{"compound": "tetragonal Pt2Mg2Sr", "space_group": "I4/mmm, #139", "method": "r2SCAN, for the best-conducting or the mean polarisation", "lowest plasmon energy (best-conducting or mean polarization) [eV]": 7.04}
{"compound": "orthorhombic TaHgS2", "space_group": "Pmc21, #26", "method": "r2SCAN+rVV10, for the best-conducting or the mean polarisation", "lowest plasmon energy (best-conducting or mean polarization) [eV]": 2.07}
{"compound": "tetragonal Be2NaAs2", "space_group": "I4/mmm, #139", "method": "r2SCAN+rVV10, for the best-conducting or the mean polarisation", "lowest plasmon energy (best-conducting or mean polarization) [eV]": 2.55}
{"compound": "orthorhombic Zn2Lu", "space_group": "Imma, #74", "method": "r2SCAN+rVV10, for the best-conducting or the mean polarisation", "lowest plasmon energy (best-conducting or mean polarization) [eV]": 14.30}
{"compound": "InTaS2", "space_group": "P-6m2", "system": "wavelength: 633, thickness: 10", "method": "r2SCAN, for the best-conducting or the mean polarisation", "lowest plasmon energy (best-conducting or mean polarization) [eV]": 20.41}
{"compound": "ZrPtAl", "space_group": "Pnma", "method": "r2SCAN, for the best-conducting or the mean polarisation", "lowest plasmon energy (best-conducting or mean polarization) [eV]": 16.61}
{"compound": "tetragonal Lu2SbO2", "space_group": "I4/mmm, #139", "method": "r2SCAN+rVV10, for the best-conducting or the mean polarisation", "lowest plasmon energy (best-conducting or mean polarization) [eV]": 2.37}
{"compound": "cubic AcB6", "space_group": "Im-3m, #229", "method": "r2SCAN, for the best-conducting or the mean polarisation", "lowest plasmon energy (best-conducting or mean polarization) [eV]": 3.15}
{"compound": "C15 Ir2Lu", "method": "r2SCAN, for the best-conducting or the mean polarisation", "remark": "above a zero of ε1 at 0.38 eV that is too damped to count", "lowest plasmon energy (best-conducting or mean polarization) [eV]": 15.72}
{"compound": "tetragonal TlSr2Na2", "space_group": "I4/mmm, #139", "system": "wavelength: 633, thickness: 10", "method": "PBEsol, for the best-conducting or the mean polarisation", "lowest plasmon energy (best-conducting or mean polarization) [eV]": 6.43}
{"compound": "monoclinic TiTeSe", "space_group": "P2/m, #10", "method": "r2SCAN, for the best-conducting or the mean polarisation", "lowest plasmon energy (best-conducting or mean polarization) [eV]": 6.27}
{"compound": "tetragonal Mo2Nb3", "space_group": "I4/mmm, #139", "method": "r2SCAN, for the best-conducting or the mean polarisation", "lowest plasmon energy (best-conducting or mean polarization) [eV]": 11.03}
{"compound": "cubic PtSr2", "space_group": "Fm-3m, #225", "method": "r2SCAN, for the best-conducting or the mean polarisation", "lowest plasmon energy (best-conducting or mean polarization) [eV]": 2.84}
{"compound": "CuSb2Te2I", "space_group": "P-3m1", "method": "r2SCAN, for the best-conducting or the mean polarisation", "remark": "above a zero of ε1 at 0.95 eV that is too damped to count", "lowest plasmon energy (best-conducting or mean polarization) [eV]": 16.29}
{"compound": "C15 Rh2Lu", "method": "r2SCAN, for the best-conducting or the mean polarisation", "lowest plasmon energy (best-conducting or mean polarization) [eV]": 10.11}
{"compound": "LiZr3C2O2", "space_group": "R-3m", "system": "wavelength: 633, thickness: 10", "method": "r2SCAN, for the best-conducting or the mean polarisation", "lowest plasmon energy (best-conducting or mean polarization) [eV]": 1.42, "photon energy at which the interband ε_2 reaches 1 for the best-conducting or the mean polarization [eV]": 1.49}
{"compound": "tetragonal In2Mg2Li", "space_group": "I4/mmm, #139", "method": "r2SCAN, for the best-conducting or the mean polarisation", "lowest plasmon energy (best-conducting or mean polarization) [eV]": 11.41}
{"compound": "rhombohedral Zr3P2Te", "space_group": "R-3m, #166", "system": "wavelength: 633, thickness: 10", "method": "PBEsol, for the best-conducting or the mean polarisation", "remark": "above a zero of ε1 at 2.31 eV that is too damped to count", "lowest plasmon energy (best-conducting or mean polarization) [eV]": 18.27}
{"compound": "rhombohedral SnZn3Cu2Pd2", "space_group": "R-3m, #166", "system": "wavelength: 800, thickness: 10", "method": "PBEsol, for the best-conducting or the mean polarisation", "lowest plasmon energy (best-conducting or mean polarization) [eV]": 12.79}
{"compound": "tetragonal Cu2TlTe2", "space_group": "I4/mmm, #139", "method": "r2SCAN+rVV10, for the best-conducting or the mean polarisation", "lowest plasmon energy (best-conducting or mean polarization) [eV]": 1.54}
{"compound": "cubic TlSr", "space_group": "Pm-3m, #221", "method": "r2SCAN, for the best-conducting or the mean polarisation", "lowest plasmon energy (best-conducting or mean polarization) [eV]": 6.68}
{"compound": "cubic MoKO3", "space_group": "Pm-3m, #221", "system": "wavelength: 633, thickness: 10", "method": "PBEsol, for the best-conducting or the mean polarisation", "lowest plasmon energy (best-conducting or mean polarization) [eV]": 2.07}
{"compound": "tetragonal Al2Pd2Sr", "space_group": "I4/mmm, #139", "method": "r2SCAN, for the best-conducting or the mean polarisation", "lowest plasmon energy (best-conducting or mean polarization) [eV]": 12.90}
{"compound": "tetragonal HfSI", "space_group": "P42/mmc, #131", "method": "r2SCAN+rVV10, for the best-conducting or the mean polarisation", "lowest plasmon energy (best-conducting or mean polarization) [eV]": 19.84}
{"compound": "Zr2Ag", "space_group": "I4/mmm", "method": "r2SCAN, for the best-conducting or the mean polarisation", "lowest plasmon energy (best-conducting or mean polarization) [eV]": 12.97}
{"compound": "cubic PtMgLiGe", "space_group": "F-43m, #216", "method": "r2SCAN, for the best-conducting or the mean polarisation", "lowest plasmon energy (best-conducting or mean polarization) [eV]": 2.11}
{"compound": "LiPtAs", "space_group": "F-43m", "method": "r2SCAN, for the best-conducting or the mean polarisation", "remark": "above a zero of ε1 at 2.95 eV that is too damped to count", "lowest plasmon energy (best-conducting or mean polarization) [eV]": 3.94}
{"compound": "cubic Sn3Sb2Te3", "space_group": "Pm-3m, #221", "method": "r2SCAN, for the best-conducting or the mean polarisation", "lowest plasmon energy (best-conducting or mean polarization) [eV]": 5.60}
{"compound": "monoclinic NbSe3", "space_group": "P21/m, #11", "system": "wavelength: 633, thickness: 10", "method": "r2SCAN, for the best-conducting or the mean polarisation", "remark": "above a zero of ε1 at 2.30 eV that is too damped to count", "lowest plasmon energy (best-conducting or mean polarization) [eV]": 20.79}
{"compound": "orthorhombic CdAuCa", "space_group": "Pnma, #62", "method": "r2SCAN, for the best-conducting or the mean polarisation", "remark": "above a zero of ε1 at 4.42 eV that is too damped to count", "lowest plasmon energy (best-conducting or mean polarization) [eV]": 8.11}
{"compound": "Ga3TaSi2N4", "space_group": "P-6m2", "method": "r2SCAN+rVV10, for the best-conducting or the mean polarisation", "lowest plasmon energy (best-conducting or mean polarization) [eV]": 16.81}
{"compound": "hexagonal Pt2CaNaP2", "space_group": "P-6m2, #187", "system": "wavelength: 633, thickness: 10", "method": "PBEsol, for the best-conducting or the mean polarisation", "lowest plasmon energy (best-conducting or mean polarization) [eV]": 15.85}